With DFT (r2SCAN), we obtain for Zn$_2$PtLa (Cmcm, no. 63) a mean interband ε2 from 800 to 2500 nm of 31.